{"formula": "Ag2 Ga1 In1 S4", "sg": "I-4, #82", "xc": "r²SCAN", "volume of the unit cell (16 atoms) [Å³]": 368.6}